{"compound": "Sb₃GaS₄Te₂", "space_group": "Cm", "method": "LDA", "cell volume V [Å³]": 602.4, "number of atoms in the cell": 20}
{"compound": "Nb-Mo compound Nb₅Mo", "space_group": "Cmmm", "method": "PBEsol", "cell volume [Å³]": 204.9, "number of atoms in the cell": 12, "volume per atom [Å³]": 17.07}
{"compound": "NaSrBi2Se4", "space_group": "I-4m2", "method": "r2SCAN+rVV10", "cell volume (Z = 2) [Å³]": 445.9}
{"compound": "Cd₄HgSeTe₄", "space_group": "I4̄m2", "method": "PBEsol", "volume of the unit cell [Å³]": 659.0, "number of formula units Z": 2}
{"compound": "CaPaPt2P2", "space_group": "P-3m1", "method": "PBEsol", "cell volume V (6 atoms) [Å³]": 114.3}
{"compound": "Ta-Nb-W-Mo compound TaNb₅W₄Mo₂", "space_group": "I4mm", "method": "PET-OMat-S (machine-learned potential)", "cell volume [Å³]": 409.2, "number of formula units Z": 2}
{"compound": "calcium aluminum germanide CaAlGe", "space_group": "P6̄m2", "method": "MACE-MPA-0 (machine-learned potential)", "volume of the unit cell [Å³]": 68.78, "number of formula units Z": 1}
{"compound": "CuInNF", "space_group": "P3m1", "method": "BLYP", "unit cell volume [Å³]": 66.87, "number of atoms in the cell": 4, "volume per atom [Å³]": 16.72}
{"compound": "Ga₃SeS₂", "space_group": "P1̄", "method": "rVV10", "remark": "doubtful: it relaxed to a cell whose proportions differ from the given one's by over 8%", "conventional cell volume (12 atoms) [Å³]": 283.4}
{"compound": "hafnium zirconium niobium oxide HfZr₂NbO₈", "space_group": "P4̄m2", "method": "PBEsol", "unit cell volume (Z = 1) [Å³]": 129.7}
{"compound": "yttrium tantalum nitride Y₄TaN₅", "space_group": "I4", "method": "r2SCAN+rVV10", "volume of the conventional unit cell (Z = 2) [Å³]": 271.4}
{"compound": "Ir-Zn compound Ir₇Zn", "space_group": "Fm3̄m", "method": "PET-MAD-S 1.6 (machine-learned potential)", "unit-cell volume [Å³]": 452.2, "number of atoms in the cell": 32, "volume per atom [Å³]": 14.13}
{"compound": "barium tin sulfide Ba₃SnS₄", "space_group": "R3m", "method": "r2SCAN+rVV10", "cell volume (hexagonal axes) [Å³]": 752.6, "number of formula units Z": 3}
{"compound": "TiO2", "space_group": "Pnma", "method": "PBEsol", "unit-cell volume [Å³]": 200.4, "number of atoms in the cell": 12}
{"compound": "Zr4RhGa", "space_group": "P4/mcc", "method": "r2SCAN", "unit cell volume (Z = 2) [Å³]": 241.7, "volume per atom [Å³]": 20.14}
{"compound": "CaHgZn2Te4", "space_group": "I-4", "method": "PET-OMat-S (machine-learned potential)", "conventional cell volume [Å³]": 557.4, "number of formula units Z": 2}
{"compound": "scandium vanadium carbide Sc₃VC₄", "space_group": "Immm", "method": "r2SCAN", "unit cell volume (16 atoms) [Å³]": 186.6}
{"compound": "potassium iodide KI", "space_group": "Cmcm", "method": "PBE", "volume of the unit cell [Å³]": 354.2, "number of atoms in the cell": 8}
{"compound": "cadmium niobium oxide CdNb₂O₆", "space_group": "C2/m", "method": "r2SCAN", "cell volume V [Å³]": 240.5, "number of formula units Z": 2}
{"compound": "ScInO3", "space_group": "R32", "method": "SevenNet-l3i5+D3(BJ) (machine-learned potential)", "volume of the unit cell (hexagonal axes) [Å³]": 371.9, "number of formula units Z": 6}
{"compound": "In-Sn-Bi compound InSnBi", "space_group": "F4̄3m", "method": "LDA", "cell volume (12 atoms) [Å³]": 385.4}
{"compound": "W3Ir2Pt3", "space_group": "Amm2", "method": "r2SCAN", "unit-cell volume [Å³]": 240.0, "number of atoms in the cell": 16}
{"compound": "barium strontium fluoride BaSr₃F₈", "space_group": "Pm3̄m", "method": "PBE", "cell volume V [Å³]": 212.3, "number of formula units Z": 1}
{"compound": "Sr-Au-Zn-In compound SrAu₄ZnIn", "space_group": "I4̄m2", "method": "HSE06", "unit cell volume (Z = 2) [Å³]": 286.2}
{"compound": "CaMg2Cu3", "space_group": "P4/mmm", "method": "HSE12", "volume of the unit cell [Å³]": 110.1, "number of atoms in the cell": 6}
{"compound": "MoWCoNi2Si4", "space_group": "Cm", "method": "r2SCAN", "conventional cell volume [Å³]": 250.1, "number of formula units Z": 2, "volume per atom [Å³]": 13.89}
{"compound": "SrTe₂O₆", "space_group": "P312", "method": "r2SCAN", "conventional cell volume [Å³]": 138.7, "number of formula units Z": 1}
{"compound": "Sr-Zn-In-Ga compound SrZn₂InGa", "space_group": "I4mm", "method": "PBEsol", "conventional cell volume (10 atoms) [Å³]": 215.1}
{"compound": "W2Mo", "space_group": "Cmcm", "method": "EAM (force field)", "unit cell volume (Z = 4) [Å³]": 190.7}
{"compound": "α-Sr₂GeN₂", "method": "r2SCAN", "unit cell volume [Å³]": 746.0, "number of formula units Z": 8}
{"compound": "Ti5Mo3", "space_group": "Pmm2", "method": "r2SCAN", "unit cell volume (8 atoms) [Å³]": 130.8}
{"compound": "ordered LiMg₀.₅Cd₀.₅", "space_group": "Fm3̄m", "method": "PET-MAD-S 1.6 (machine-learned potential)", "unit cell volume [Å³]": 291.2, "number of atoms in the cell": 16}